Calculated properties

| compound | space group | functional | dip position in the reflection spectrum [nm] | reflectance R(λ<sub>dip</sub>) [%] |
|---|---|---|---|---|
| AgCoTe<sub>2</sub> | R-3m | r2SCAN+rVV10 | 500 | 36 |
| HfRu<sub>3</sub>Al<sub>2</sub> | P4/mmm | DFT (r2SCAN) | 690 | 35 |
| Sc<sub>2</sub>HfAs<sub>2</sub> | P4/mbm | DFT (r2SCAN) | 440 | 38 |
| Pt<sub>2</sub>Si<sub>3</sub> | Pnma | DFT (r2SCAN) | 440 | 42 |